First-principles data

When rhombohedral PdAgSn₆ (No. 148) is calculated with MACE-MPA-0 (machine-learned potential), the volume per atom is 25 Å³/atom. When Hf₀.₇₅Sr₀.₁₉Al₀.₀₆O₁.₁₂₄N₀.₄₃₇ glass is calculated with r2SCAN+rVV10 (remark: a learned potential made the glass), the high-frequency dielectric constant ε_∞ is 4.67 and the static dielectric constant is 19.4. We ran r2SCAN on tetragonal ScTiSn (No. 129) and found that its formation energy from the elements is -0.6 eV per atom. When electrons in AgCd2GaSe4 (Pm) is calculated with HSE06+SOC, the maximum PF/τ at 300 K with a Seebeck coefficient of at least 100 μV/K in magnitude is 1.5 ×10¹⁰ W/(m K² s). When trigonal SrRh₂P₂ (No. 154) is calculated with SevenNet-l3i5 (machine-learned potential), the lowest zone-centre optic mode frequency (negative when imaginary) is 86.07 cm⁻¹. When Pu3PN3 (R-3) is calculated with r2SCAN, the conduction-band effective mass is 3.30 m0. We ran r2SCAN on cubic Ba₂AgTeO₆ (No. 225) and found that its ⟨ε_2^inter⟩ (800–2500 nm) is 2.7. We ran G0W0@HSE06 with spin-orbit coupling on rhombohedral InSbS (No. 166) and found that its E_inv (G0W0, negative for inverted bands) is 0.35 eV and its classification margin from one-shot GW is 0.35 eV.